{"formula": "PbSbF7", "sg": "P-1, No. 2", "xc": "r²SCAN+rVV10", "S_vib at 50 K [J/(mol K)]": 33.3, "S_vib at 100 K [J/(mol K)]": 85.5, "S_vib at 200 K [J/(mol K)]": 177.3, "S_vib at 298 K [J/(mol K)]": 246.6, "S_vib at 600 K [J/(mol K)]": 387.9, "S_vib at 1000 K [J/(mol K)]": 498.6}